Simulation summary

r2SCAN predicts that Fe5Rh (space group C2/m) has an elastic tensor component C11 of 275 GPa, an elastic tensor component C12 of 153 GPa, an elastic tensor component C13 of 136 GPa, an elastic tensor component C22 of 275 GPa, an elastic tensor component C23 of 147 GPa and an elastic tensor component C33 of 304 GPa.

r2SCAN predicts that SnInPt2Ba (space group P2_1/m, monoclinic) has an elastic tensor component C44 of 23.6 GPa, an elastic tensor component C55 of 28.0 GPa, an elastic tensor component C66 of 10.9 GPa, an elastic tensor component C15 of 4.6 GPa, an elastic tensor component C25 of -4.0 GPa and an elastic tensor component C35 of 1.2 GPa.

r2SCAN gives CuMgLaSi2 (space group I-4m2, tetragonal) an elastic tensor component C11 of 155 GPa, an elastic tensor component C12 of 50.9 GPa, an elastic tensor component C13 of 55.3 GPa, an elastic tensor component C33 of 138 GPa, an elastic tensor component C44 of 64.7 GPa and an elastic tensor component C66 of 56.3 GPa.

r2SCAN predicts that Yb4OCl6 (space group P6_3mc, hexagonal) has an elastic tensor component C11 of 72.4 GPa, an elastic tensor component C12 of 38.5 GPa, an elastic tensor component C13 of 30.6 GPa, an elastic tensor component C33 of 76.1 GPa and an elastic tensor component C44 of 15.1 GPa.

r2SCAN predicts that Ca2ScVO6 (space group P21/c) has an elastic tensor component C44 of 109 GPa, an elastic tensor component C55 of 93.7 GPa, an elastic tensor component C66 of 101 GPa, an elastic tensor component C15 of 0.2 GPa, an elastic tensor component C25 of 7.2 GPa and an elastic tensor component C35 of -10.7 GPa.

r2SCAN gives Zn9Cu3Ti (space group C2/m, monoclinic) an elastic tensor component C46 of -0.5 GPa.

r²SCAN+rVV10 and r²SCAN predicts that PdSeS (space group P212121) has an elastic tensor component C44 of 5.0 GPa, an elastic tensor component C55 of 8.7 GPa and an elastic tensor component C66 of 57.7 GPa.

r2SCAN gives MoTi2 (space group C2/m, monoclinic) an elastic tensor component C46 of -11.2 GPa.